{"compound": "cesium hexafluoroantimonate", "space_group": "R-3, rhombohedral", "system": "O_F", "method": "HSE06", "(1+/0) thermodynamic transition level above the valence band edge [eV]": 1.70, "(1+/0) thermodynamic transition level below the conduction band edge [eV]": 6.16, "(0/1−) thermodynamic transition level above the valence band edge [eV]": 5.20, "(0/1−) thermodynamic transition level below the conduction band edge [eV]": 2.65}
{"compound": "AgInSe2O8", "space_group": "C2/m, monoclinic", "method": "r2SCAN + spin-orbit coupling", "remark": "The undoped crystal's own electrons and holes change the coefficient by 10 μV/K or more up to 10¹⁸ per cm³ at 900 K, and the second set's often at heavier doping and lower temperature too. Those values hang on the gap, and on giving electrons and holes the same relaxation time. r2SCAN usually makes a gap too narrow. HSE06 gives these bands a gap of 2.76 eV; The holes are so heavy that they may hop rather than move in bands, which the calculation assumes", "electrical conductivity per relaxation time σ/τ of the undoped material in its most conductive direction at 900 K [×10¹⁸ per Ω m s]": 0.0028, "undoped conductivity-to-relaxation-time ratio in the second most conductive principal direction at 900 K [×10¹⁸ per Ω m s]": 0.0021, "undoped conductivity-to-relaxation-time ratio in the third most conductive principal direction at 900 K [×10¹⁸ per Ω m s]": 0.0018}